Simulation summary

r²SCAN run on Zr4Rh12P [Im-3m, no. 229] finished: imaginary part of the interband dielectric function at 0.5 eV = 66, imaginary part of the interband dielectric function at 0.75 eV = 42, imaginary part of the interband dielectric function at 1 eV = 36, imaginary part of the interband dielectric function at 1.25 eV = 21, imaginary part of the interband dielectric function at 1.5 eV = 22, imaginary part of the interband dielectric function at 2 eV = 28
r²SCAN+rVV10 run on C8H8Cl3N3O4S2 [P-1] finished: electron DOS effective mass = 13 m_e, CB effective density of states at 300 K = 1.2e+21 per cm³, energy distance from the lowest conduction band to the next = 0.00 eV, hole effective mass = 20 m_e, hole DOS mass mdh = 9.8 m_e, valence-band effective DOS at 300 K = 7.7e+20 per cm³